Ca5Pt2Sn in I4/mcm, tetragonal / r²SCAN / average QTAIM charge of Ca 1.32 e / average QTAIM charge of Pt -2.01 e / average QTAIM charge of Sn -2.55 e
Ca3AgSn2 in Pnma, orthorhombic / r²SCAN / average QTAIM charge of Ca 1.35 e / average QTAIM charge of Ag -0.81 e / average QTAIM charge of Sn -1.62 e